| Compound | Space group | Method | Result |
|---|---|---|---|
| LaYAu3 | Cmcm | r²SCAN | zz component of the La electric-field-gradient tensor in its principal axis system -4.37 ×10²¹ V/m²; magnitude of e²qQ/h at the La site 21.8 MHz; highest NQR transition frequency for La 4.40 MHz; zz component of the Y electric-field-gradient tensor in its principal axis system 2.55 ×10²¹ V/m²; asymmetry parameter of the electric field gradient at Y 0.08 |
| Ca2LaSi2Zn2 | R-3m | r²SCAN+rVV10 | zz component of the Ca electric-field-gradient tensor in its principal axis system -0.17 ×10²¹ V/m²; asymmetry parameter of the electric field gradient at Ca 0.00; magnitude of e²qQ/h at the Ca site 0.166 MHz; highest NQR transition frequency for Ca 0.036 MHz; zz component of the La electric-field-gradient tensor in its principal axis system 2.46 ×10²¹ V/m²; asymmetry parameter of the electric field gradient at La 0.00 |
| AgAsSr | I41md | r²SCAN+rVV10 | zz component of the Sr electric-field-gradient tensor in its principal axis system -2.23 ×10²¹ V/m²; asymmetry parameter of the electric field gradient at Sr 0.46; magnitude of e²qQ/h at the Sr site 16.4 MHz; highest NQR transition frequency for Sr 2.69 MHz; zz component of the Ag electric-field-gradient tensor in its principal axis system 22.3 ×10²¹ V/m²; asymmetry parameter of the electric field gradient at Ag 0.01 |
| LiNa3O6TeZn | C2 | r²SCAN | zz component of the Li electric-field-gradient tensor in its principal axis system 0.06 ×10²¹ V/m²; asymmetry parameter of the electric field gradient at Li 0.01; magnitude of e²qQ/h at the Li site 0.058 MHz; highest NQR transition frequency for Li 0.029 MHz; zz component of the Zn electric-field-gradient tensor in its principal axis system 2.78 ×10²¹ V/m²; asymmetry parameter of the electric field gradient at Zn 0.11 |
| Al6NbV | P4/mmm | r²SCAN | zz component of the Nb electric-field-gradient tensor in its principal axis system -7.75 ×10²¹ V/m²; asymmetry parameter of the electric field gradient at Nb 0.00; magnitude of e²qQ/h at the Nb site 60.0 MHz; highest NQR transition frequency for Nb 9.99 MHz; zz component of the V electric-field-gradient tensor in its principal axis system -4.81 ×10²¹ V/m²; asymmetry parameter of the electric field gradient at V 0.00 |
| iron chlorine boracite | R3c | r²SCAN+U | zz component of the Fe electric-field-gradient tensor in its principal axis system 16.7 ×10²¹ V/m²; asymmetry parameter of the electric field gradient at Fe 0.62; zz component of the Cl electric-field-gradient tensor in its principal axis system -1.40 ×10²¹ V/m²; asymmetry parameter of the electric field gradient at Cl 0.00; magnitude of e²qQ/h at the Cl site 2.76 MHz; highest NQR transition frequency for Cl 1.38 MHz |
| Ca2GaPd3Si4 | P-4m2 | r²SCAN | zz component of the Ca electric-field-gradient tensor in its principal axis system 1.59 ×10²¹ V/m²; asymmetry parameter of the electric field gradient at Ca 0.33; magnitude of e²qQ/h at the Ca site 1.57 MHz; highest NQR transition frequency for Ca 0.333 MHz; zz component of the Ga electric-field-gradient tensor in its principal axis system -3.96 ×10²¹ V/m²; asymmetry parameter of the electric field gradient at Ga 0.00 |
| BaFe(PO4)(OH) | P212121 | r²SCAN+U | zz component of the Ba electric-field-gradient tensor in its principal axis system -7.93 ×10²¹ V/m²; asymmetry parameter of the electric field gradient at Ba 0.37; magnitude of e²qQ/h at the Ba site 45.3 MHz; highest NQR transition frequency for Ba 23.1 MHz; zz component of the Fe electric-field-gradient tensor in its principal axis system 9.21 ×10²¹ V/m²; asymmetry parameter of the electric field gradient at Fe 0.85 |
| Ga16Pt3Y4 | P4/mmm | r²SCAN | zz component of the Y electric-field-gradient tensor in its principal axis system 3.20 ×10²¹ V/m²; asymmetry parameter of the electric field gradient at Y 0.65 |
| Ac5Bi2ClO10 | C2/m | r²SCAN | zz component of the Bi electric-field-gradient tensor in its principal axis system -42.9 ×10²¹ V/m²; asymmetry parameter of the electric field gradient at Bi 0.29; magnitude of e²qQ/h at the Bi site 437 MHz; highest NQR transition frequency for Bi 72.4 MHz; zz component of the Cl electric-field-gradient tensor in its principal axis system 2.42 ×10²¹ V/m²; asymmetry parameter of the electric field gradient at Cl 0.05 |
| LaPtTl | P-62m | r²SCAN | zz component of the La electric-field-gradient tensor in its principal axis system -1.03 ×10²¹ V/m²; magnitude of e²qQ/h at the La site 5.13 MHz; highest NQR transition frequency for La 1.09 MHz; zz component of the Tl electric-field-gradient tensor in its principal axis system -3.89 ×10²¹ V/m²; asymmetry parameter of the electric field gradient at Tl 0.87 |
| Pt3SiY | P4mm | r²SCAN | zz component of the Y electric-field-gradient tensor in its principal axis system 4.23 ×10²¹ V/m²; asymmetry parameter of the electric field gradient at Y 0.00; zz component of the Si electric-field-gradient tensor in its principal axis system -2.57 ×10²¹ V/m²; asymmetry parameter of the electric field gradient at Si 0.00 |
| Re2O5(SO4)2 | Pba2 | r²SCAN+rVV10 | zz component of the Re electric-field-gradient tensor in its principal axis system 13.9 ×10²¹ V/m²; asymmetry parameter of the electric field gradient at Re 0.67; magnitude of e²qQ/h at the Re site 653 MHz; highest NQR transition frequency for Re 182 MHz; zz component of the S electric-field-gradient tensor in its principal axis system -6.69 ×10²¹ V/m²; asymmetry parameter of the electric field gradient at S 0.68 |
| aluminum oxide chloride | Pmmn | r²SCAN+rVV10 | zz component of the Al electric-field-gradient tensor in its principal axis system -2.06 ×10²¹ V/m²; asymmetry parameter of the electric field gradient at Al 0.33; magnitude of e²qQ/h at the Al site 7.31 MHz; highest NQR transition frequency for Al 2.15 MHz; zz component of the O electric-field-gradient tensor in its principal axis system -1.76 ×10²¹ V/m²; asymmetry parameter of the electric field gradient at O 0.92 |
| BiFeCr2O8 | C2/m | r²SCAN+U | zz component of the Bi electric-field-gradient tensor in its principal axis system -7.68 ×10²¹ V/m²; asymmetry parameter of the electric field gradient at Bi 0.97; magnitude of e²qQ/h at the Bi site 78.4 MHz; highest NQR transition frequency for Bi 12.0 MHz; zz component of the Fe electric-field-gradient tensor in its principal axis system 3.99 ×10²¹ V/m²; asymmetry parameter of the electric field gradient at Fe 0.46 |
| Ni5Sn3Sr | Cmcm | r²SCAN | zz component of the Sr electric-field-gradient tensor in its principal axis system 1.18 ×10²¹ V/m²; asymmetry parameter of the electric field gradient at Sr 0.86; magnitude of e²qQ/h at the Sr site 8.67 MHz; highest NQR transition frequency for Sr 1.35 MHz |